DFT results

Calculations on monoclinic K<sub>5</sub>Hf<sub>2</sub>F<sub>13</sub> (C2/m, monoclinic) (300 K) with r2SCAN yield a phonon thermal conductivity in the a direction inside one 100 nm grain of 0.73 W/(m·K), a κ<sub>L</sub> ∥ b (within one 100 nm grain) of 0.89 W/(m·K) and a lattice thermal conductivity κ<sub>L</sub> of an individual 100 nm crystallite along the c axis of 0.94 W/(m·K).
Calculations on BaCaMgP2 (Cmc21) (at 600 K) with r²SCAN+rVV10 yield a phonon thermal conductivity in the a direction inside one 100 nm grain of 1.6 W/(m·K), a κ<sub>L</sub> ∥ b (within one 100 nm grain) of 0.81 W/(m·K) and a lattice thermal conductivity κ<sub>L</sub> of an individual 100 nm crystallite along the c axis of 1.1 W/(m·K).